Calculated properties

## C4 Ru1 Sc3 (C2/m, monoclinic), (100) facet, top layer Sc, then 2 C
r2SCAN meta-GGA results
γ_surf: 1.92 J/m2

## Zn2Sn2As3P (C2), (001) surface
r²SCAN+rVV10 results
γ_surf: 0.81 J/m2

## B11 P1 Si2 (Cm, monoclinic), (40-1) facet
r2SCAN meta-GGA results
remark: may be polar
γ_surf: 2.91 J/m2

## matsubaraite (Sr4Ti5Si4O22) (C2/m, monoclinic), (010) facet
r2SCAN meta-GGA results
γ_surf: 1.28 J/m2

## ordered HgSe0.5Te0.5 (Pmn2_1, orthorhombic), (100) facet, 4.5 Å thick layer
HSE06 hybrid DFT results
remark: doubtful: it includes the strain energy of another functional's geometry
γ_surf: 0.09 J/m2

## HfMoGe (Pnma), (100) surface, 3.5 Å film
HSE12s results
remark: doubtful: it includes the strain energy of another functional's geometry
γ_surf: 2.74 J/m2

## Co1 Ni4 (C2/m, monoclinic), (100) facet, 3.5 Å thick layer
DFT (PBEsol) results
γ_surf: 2.72 J/m2

## Ga1 N2 Ti4 (P6_3/mmc, hexagonal), (20-23) facet
r2SCAN meta-GGA results
γ_surf: 2.04 J/m2